First-principles data

crystal; symmetry; method; result
In4SSeTe4; Cm; r2SCAN+D3(BJ); "unit cell volume 585.9 Å³; number of formula units Z 2; volume per atom 29.29 Å³"
RbCrSe2; R3m, #160; DFT-r2SCAN; volume of the unit cell (hexagonal axes, 12 atoms) 298.6 Å³
CaCu5-type YCu5; P6/mmm, #191; AM05; cell volume (Z = 1) 85.07 Å³
TbCoGe; Pnma; DFT-r2SCAN; "conventional cell volume (12 atoms) 213.6 Å³; volume per atom 17.80 Å³"
In4P3As; Amm2, #38; optPBE-vdW; "volume of the conventional unit cell 441.2 Å³; number of formula units Z 2"
Li3Ni4Cu; Pmna; DFT-r2SCAN; cell volume (Z = 2) 173.8 Å³
CsK2LiCl4; Cmcm, #63; r2SCAN+rVV10; "unit-cell volume 968.0 Å³; number of formula units Z 4"
KICl; P1, #1; DFT-r2SCAN; cell volume (6 atoms) 246.1 Å³
Ag3PTe4; P-43m, #215; DFT-r2SCAN; volume of the unit cell (8 atoms) 245.0 Å³
NaLi2S9; Imm2, #44; DFT (LDA); "unit cell volume 443.8 Å³; number of atoms in the cell 24"
NiCu5; P2/m, #10; r2SCAN+rVV10; unit-cell volume (6 atoms) 66.52 Å³
KAsO2; Pbcm; DFT-PBE; "unit-cell volume 314.4 Å³; number of atoms in the cell 16"
Ti2S2SeTe; P3m1, #156; rVV10; volume of the unit cell (6 atoms) 135.3 Å³
NiAs-type SnCu; P63/mmc; DFT-r2SCAN; "unit-cell volume 74.32 Å³; number of formula units Z 2; volume per atom 18.58 Å³"
AuAg4; Immm; EAM (force field); "unit cell volume 169.2 Å³; number of atoms in the cell 10"
Hg2Ge2AsP3; C2, #5; DFT-HSE06; "volume of the conventional unit cell 369.0 Å³; number of formula units Z 2"
ZrPd4Te5Se5; P3m1; rev-vdW-DF2; "unit cell volume 348.5 Å³; number of formula units Z 1"
Al5P2AsSb2; R3m; DFT-PBEsol; "unit cell volume (hexagonal axes) 1458 Å³; number of formula units Z 6; volume per atom 24.30 Å³"
MgGeBr4; R-3m; HSE06+D3; "unit-cell volume (hexagonal axes, 18 atoms) 486.9 Å³; volume per atom 27.05 Å³"
Sb2Se2Te; R3m, #160; rev-vdW-DF2; unit-cell volume (hexagonal axes, Z = 3) 432.3 Å³
Au3In4Sn; P4mm, #99; PET-OMat-S (machine-learned potential); "cell volume V 187.4 Å³; number of atoms in the cell 8"
Zr4Ta4SiCN4; C222, #21; DFT-PBEsol; "unit cell volume 385.0 Å³; number of atoms in the cell 28; volume per atom 13.75 Å³"
ZrSnO4; I4_1/amd, #141; DFT-HSE06; "unit-cell volume 313.9 Å³; number of atoms in the cell 24"
Sr3CdIn2; P4/mmm, #123; DFT-HSE06; unit-cell volume (6 atoms) 202.9 Å³